Computed values

Task: estimate the PBE+D3(BJ) result for a nanosheet of GaS3Sc (2L, θ = 0°, S aligned over a deeper S atom).
Answer: interlayer binding energy Eb of the two sheets 0.330 J/m2

Q: What does PBE+D3(BJ) give for a sheet of ZrSSe (two layers, turned 180°, S over Se)?
A: The interlayer binding energy Eb of the two sheets is 0.276 J/m2.

Task: estimate the PBE+D3(BJ) result for a nanosheet of In2SSe (untwisted bilayer, S facing a hollow of the other layer).
Answer: interlayer binding energy Eb of the two sheets 0.296 J/m2

Q: What does PET-OMat-S+D3(BJ) (machine-learned potential) give for a sheet of TiSe2 (two layers, parallel, Se over Se)?
A: The interlayer binding energy Eb of the two sheets is 0.291 J/m2.

Task: estimate the PBE+D3(BJ) result for a sheet of InGaS2 (two layers, parallel, S over a hollow).
Answer: interlayer binding energy Eb of the two sheets 0.282 J/m2

Task: estimate the rev-vdW-DF2 result for a nanosheet of IPPbSr (double layer, interlayer rotation 180°, Pb at the P top site).
Answer: interlayer binding energy Eb of the two sheets 0.259 J/m2

Q: What does SevenNet-l3i5+D3(BJ) (machine-learned potential) give for a nanosheet of InS (2L, parallel, top-layer S over bottom-layer In)?
A: The interlayer binding energy Eb of the two sheets is 0.252 J/m2.

Q: What does rev-vdW-DF2 give for a nanosheet of HSi3 (180°-twisted bilayer with H in the hollow position)?
A: The interlayer binding energy Eb of the two sheets is 0.211 J/m2.

Q: What does PBE+D3(BJ) give for a nanosheet of GaInSeTe (180°-twisted bilayer with Te in the hollow position)?
A: The interlayer binding energy Eb of the two sheets is 0.307 J/m2.

Task: estimate the SevenNet-l3i5+D3(BJ) (machine-learned potential) result for a nanosheet of MoSe2 (parallel bilayer, Se-on-Se stacking).
Answer: interlayer binding energy Eb of the two sheets 0.427 J/m2

Q: What does PET-OMat-S+D3(BJ) (machine-learned potential) give for a nanosheet of Al2SeTe (2L, parallel, top-layer Se over bottom-layer Al)?
A: The interlayer binding energy Eb of the two sheets is 0.270 J/m2.

Q: What does PBE+D3 give for a nanosheet of GaSSbSe2 (double layer, interlayer rotation 180°, Se at the Sb top site) (remark: doubtful: it includes the strain energy of another functional's geometry)?
A: The interlayer binding energy Eb of the two sheets is 0.300 J/m2.